Computed values

Within hybrid DFT (HSE06), Cs2Li2SnO4 (P-1) is found to have a cell volume V (18 atoms) of 331.0 Å³.

Within hybrid DFT (HSE06), AsGa2In2P3 (P3m1) is found to have a cell volume V of 189.3 Å³ and a number of formula units Z of 1.

Within optB88-vdW, CsGdCdSe3 (Cmcm) is found to have a cell volume V of 765.8 Å³, a number of formula units Z of 4 and a volume per atom of 31.91 Å³.

Within PET-OMat-S (machine-learned potential), Sc4InN5 (Immm) is found to have a cell volume V (20 atoms) of 236.5 Å³.